First-principles data

| formula | symmetry | theory | result |
|---|---|---|---|
| tetragonal LaAgPF | P4/nmm | r2SCAN | energy above hull 8 meV/atom; cohesive energy 4.88 eV/atom; density 6.74 g/cm³ |
| orthorhombic BaTeS$_3$ | Pnma | r2SCAN+rVV10 | rms displacement along one axis at 0 K (Ba) 0.045 Å; rms displacement along one axis at 0 K (Te) 0.039 Å; rms displacement along one axis at 0 K (S) 0.061 Å |
| Ba3Pd2Ga3 | Cmcm | r2SCAN | volume 28 Å³ per atom |
| cubic InZrCu$_4$ | F$\bar{4}$3m | MS-PBEl | volume 15 Å³ per atom |